Simulation summary

With DFT-PBE, we obtain for K4TlI5 [C2221] a conventional cell volume of 1849 Å³ and a number of atoms in the cell of 40.
Calculations on CaCd2As2 [P-3m1] with DFT-r2SCAN yield a conventional cell volume of 121.4 Å³ and a number of formula units Z of 1.
With PBE+D3(BJ), we obtain for V2WMoS8 [Pmm2] a unit cell volume of 202.1 Å³ and a number of formula units Z of 1.
Calculations on Sc6Sb5Te [C2/m] with PET-MAD-S 1.6 (machine-learned potential) yield a unit cell volume of 615.8 Å³ and a number of formula units Z of 2.
With EAM (force field), we obtain for CoCu3 [R-3m] a volume of the unit cell (hexagonal axes) of 139.8 Å³ and a number of atoms in the cell of 12.
Calculations on La2Y2Sc2O9 [P3m1] with DFT-PBE yield a conventional cell volume (15 atoms) of 208.4 Å³ and a volume per atom of 13.89 Å³.
With PET-OMATPES (a learned potential that was trained on r2SCAN), at its own relaxed structure and not DFT's, we obtain for CsCl-type LuPd [Pm-3m] a volume of the conventional unit cell (Z = 1) of 39.56 Å³.
Calculations on Ca2AlNbO6 [Fm-3m] with r2SCAN+rVV10 yield a unit cell volume (Z = 4) of 447.6 Å³.
Calculations on TlAgSe [Pnma] with r2SCAN+rVV10 yield a volume of the unit cell of 289.0 Å³ and a number of atoms in the cell of 12.
With DFT-r2SCAN, we obtain for MoFeNiPt [I-4m2] a unit-cell volume (8 atoms) of 105.9 Å³ and a volume per atom of 13.24 Å³.
With HSE03, we obtain for In2Ga2P3As [P3m1] a unit cell volume of 190.0 Å³ and a number of atoms in the cell of 8.
Calculations on BeTe [P-3m1] with r2SCAN+D3(BJ) yield a unit cell volume of 93.75 Å³, a number of formula units Z of 2 and a volume per atom of 23.44 Å³.
With r2SCAN+rVV10, we obtain for ErYO2(SeO4) [P21/c] a cell volume V (Z = 4) of 456.5 Å³.
With r2SCAN+U, we obtain for BaCrTeO6 [C2] a unit cell volume of 266.0 Å³ and a number of atoms in the cell of 18.
With r2SCAN+rVV10, we obtain for ZrPtSe3Te [P3m1] a volume of the conventional unit cell of 150.1 Å³ and a number of formula units Z of 1.
With DFT-r2SCAN, we obtain for Sc3RhAu2 [P4/mmm] a volume of the unit cell of 110.6 Å³ and a number of atoms in the cell of 6.
With r2SCANh, we obtain for Ti8O13 [R-3] a conventional cell volume (hexagonal axes, 63 atoms) of 716.3 Å³ and a volume per atom of 11.37 Å³.
With DFT-r2SCAN, we obtain for TbLuS3 [Cmcm] a unit cell volume of 442.4 Å³ and a number of atoms in the cell of 20.
With DFT-r2SCAN, we obtain for CaGeO3 [R-3] a unit cell volume (hexagonal axes) of 347.4 Å³ and a number of formula units Z of 6.
Calculations on CaSmGa [P63/mmc] with DFT-r2SCAN yield a cell volume V (Z = 2) of 160.3 Å³.
With DFT-PBEsol, we obtain for MgZn2In2O6 [R3m] a volume of the conventional unit cell (hexagonal axes) of 421.7 Å³ and a number of atoms in the cell of 33.
With DFT-PBE, we obtain for Li3Sb [Immm] a cell volume (8 atoms) of 143.0 Å³.
Calculations on berlinite AlPO4 with DFT-PBE yield a volume of the conventional unit cell (18 atoms) of 247.8 Å³.
With r2SCAN+U, we obtain for Y3Cu8MgO16 [P1] a unit cell volume (Z = 1) of 296.5 Å³ and a volume per atom of 10.59 Å³.